Simulation summary

According to HSE06, a random alloy of Cu2HgGe0.467Sn0.533S4 in I-42m has a calculated bowing constant of the band gap of 0.04 eV.